Computed values

crystal, space group, system, method, E_m for Na vacancy migration (ML potential) [eV]
orthorhombic NaZnPO₄, Cmcm, "ion: Na, by: vacancy, directions: 1", a learned potential (on structures that it relaxed and DFT didn't), 0.25